Compound & Symmetry & Theory & Result \\
\hline
TiVMn & Cmcm & r2SCAN meta-GGA & unit cell volume (24 atoms) 345.4 Å³; volume per atom 14.39 Å³ \\
cesium calcium zinc bromide Cs$_2$CaZnBr$_6$ & Fm$\bar{3}$m, no. 225 & PET-MAD-S 1.6 (machine-learned potential) & unit-cell volume 1323 Å³; number of atoms in the cell 40; volume per atom 33.08 Å³ \\
Ba2ZnF6 & P-3m1 & DFT (PBEsol) & volume of the conventional unit cell (Z = 1) 128.2 Å³ \\
gallium lutetium oxide GaLuO$_3$ & P2/m, no. 10 & SevenNet-0+D3(BJ) (machine-learned potential) & volume of the conventional unit cell 176.7 Å³; number of atoms in the cell 10 \\
LiOsO3 & P63 & r2SCAN meta-GGA & unit-cell volume (Z = 6) 311.1 Å³ \\
trigonal ZnTi$_2$GeS$_6$ & P-3m1 & r2SCAN+rVV10 & unit cell volume (Z = 1) 183.4 Å³ \\
Ga6P5As & P-4m2 & DFT (PBEsol) & unit cell volume 245.8 Å³; number of atoms in the cell 12 \\
pyrite-type TiO$_2$ & Pa$\bar{3}$, no. 205 & r2SCAN meta-GGA & unit cell volume 115.2 Å³; number of atoms in the cell 12; volume per atom 9.600 Å³ \\
Mg$_2$Be$_3$P$_3$O$_{13}$H & Ccc2, no. 37 & r2SCAN meta-GGA & unit cell volume (Z = 4) 1034 Å³ \\
Sc-Ru-Ga-Zn compound Sc$_3$RuGa$_2$Zn$_3$ & P$\bar{6}$2m, no. 189 & SG4 & unit cell volume 152.8 Å³; number of atoms in the cell 9; volume per atom 16.97 Å³ \\
MgCuNF & P3m1 & SevenNet-0 (machine-learned potential) & unit cell volume 54.95 Å³; number of formula units Z 1 \\
hafnium tantalum carbide HfTa$_2$C$_2$ & Immm, no. 71 & r2SCAN meta-GGA & volume of the conventional unit cell 136.8 Å³; number of atoms in the cell 10 \\